Computed values

When cubic CaGePt in P2₁3, #198 is calculated with SevenNet-l3i5 (machine-learned potential), the unit cell volume (Z = 4) is 276.3 Å³. When tetragonal Cr₅Si₂Ti in P-4m2, #115 is calculated with MACE-MPA-0 (machine-learned potential), the volume of the conventional unit cell (8 atoms) is 95.90 Å³. We ran revPBE on orthorhombic Al₃Cu₂Ir in Fmm2, #42 and found that its cell volume (Z = 4) is 342.6 Å³ and its volume per atom is 14.27 Å³. When rhombohedral mercuric fluorosilicate in R-3, #148 is calculated with AM05, the volume of the conventional unit cell (hexagonal axes) is 291.9 Å³ and the number of formula units Z is 3. When tetragonal CsMn₂Sb₄Sr in P4mm, #99 is calculated with DFT-r2SCAN, the unit cell volume (Z = 1) is 255.2 Å³. We ran PET-MAD-S 1.6 (machine-learned potential) on K3NaGa6 in I4mm and found that its unit cell volume (20 atoms) is 522.3 Å³ and its volume per atom is 26.11 Å³. We ran PBEsol+D3(BJ) on tetragonal silver aluminum diselenide in P-4m2, #115 and found that its cell volume V is 93.51 Å³ and its number of atoms in the cell is 4. When VCr3 in Immm is calculated with TM, the volume of the conventional unit cell (Z = 2) is 93.06 Å³. When tetragonal BaGa₂Ge₂ in I4/mmm, #139 is calculated with DFT-r2SCAN, the cell volume (10 atoms) is 235.8 Å³. We ran PET-OMAD-S (machine-learned potential) on orthorhombic Ag₅Al₂Cd in Pmm2, #25 and found that its cell volume (8 atoms) is 132.6 Å³. When monoclinic CaCdI₂O₂Pb in Cm, #8 is calculated with DFT-PBEsol, the unit-cell volume (Z = 2) is 335.6 Å³ and the volume per atom is 23.97 Å³. When orthorhombic S₅Ta₂ in Cmmm, #65 is calculated with HISS, the unit cell volume is 346.2 Å³, the number of formula units Z is 2 and the volume per atom is 24.73 Å³. When PbNb5Se8 in C2/m is calculated with DFT-r2SCAN, the volume of the unit cell is 591.9 Å³, the number of formula units Z is 2 and the volume per atom is 21.14 Å³. When trigonal CdN₂Ti in P3m1, #156 is calculated with PET-OMat-S (machine-learned potential), the unit cell volume (Z = 1) is 49.52 Å³. We ran DFT-r2SCAN on SrHfPtAu2 in Pmma and found that its unit cell volume (80 atoms) is 1754 Å³ and its volume per atom is 21.93 Å³. We ran r2SCAN+rVV10 on CaPb2F6 in P-3 and found that its unit cell volume is 132.3 Å³, its number of formula units Z is 1 and its volume per atom is 14.70 Å³. We ran DFT-r2SCAN on monoclinic NaNb₃O₁₆Te₄ in P2₁/m, #11 and found that its volume of the unit cell (48 atoms) is 683.0 Å³ and its volume per atom is 14.23 Å³. We ran DFT-PBEsol on cubic As₃La₄ in I-43d, #220 and found that its unit cell volume (Z = 4) is 749.3 Å³ and its volume per atom is 26.76 Å³. When SrCaMo2O8 in I-4 is calculated with DFT-HSE06, the volume of the conventional unit cell is 335.6 Å³, the number of formula units Z is 2 and the volume per atom is 13.98 Å³. We ran SevenNet-l3i5 (machine-learned potential) on CdAu2Sn in Pm (remark: doubtful: it relaxed to a cell whose proportions differ from the given one's by over 8%) and found that its unit cell volume is 89.25 Å³, its number of atoms in the cell is 4 and its volume per atom is 22.31 Å³. When cubic Hg₃Na in Pm-3m, #221 is calculated with PET-OMAD-S (machine-learned potential), the unit cell volume is 92.77 Å³ and the number of atoms in the cell is 4. When trigonal Au₂GaMgZn in P3m1, #156 is calculated with DFT-r2SCAN, the unit cell volume (5 atoms) is 91.18 Å³. When rhombohedral Cl₆SrTc in R-3, #148 is calculated with r2SCAN+rVV10, the conventional cell volume (hexagonal axes, Z = 3) is 625.9 Å³. When SnO2 in P63mc is calculated with r2SCAN+D3(BJ), the volume of the conventional unit cell (6 atoms) is 77.19 Å³. When tetragonal CaSe₃Sn₂ in I4/mmm, #139 is calculated with PET-OMat-S (machine-learned potential), the cell volume V is 331.2 Å³ and the number of formula units Z is 2. When Zn3PbSn2As3P3 in Pmm2 is calculated with DFT-PBE, the unit-cell volume (Z = 1) is 302.1 Å³. When cubic FeNi₇ in Fm-3m, #225 is calculated with SevenNet-0 (machine-learned potential), the cell volume (Z = 4) is 345.9 Å³. When tetragonal GeTi₂ in I4/mcm, #140 is calculated with MACE-MPA-0 (machine-learned potential), the cell volume is 192.3 Å³, the number of atoms in the cell is 12 and the volume per atom is 16.03 Å³. We ran DFT-PBEsol on beta-silver tetraiodocadmate in I-42m, #121 and found that its unit-cell volume is 505.6 Å³ and its number of atoms in the cell is 14. We ran r2SCAN+rVV10 on RbKTl2Br4 in P2/m and found that its unit cell volume is 294.9 Å³ and its number of atoms in the cell is 8. When Pb5CuF12 in Amm2 is calculated with DFT-r2SCAN, the unit cell volume (36 atoms) is 567.0 Å³. When orthorhombic CoNi₃Si₆V₂ in Fmm2, #42 is calculated with AM05, the unit cell volume (48 atoms) is 622.6 Å³ and the volume per atom is 12.97 Å³.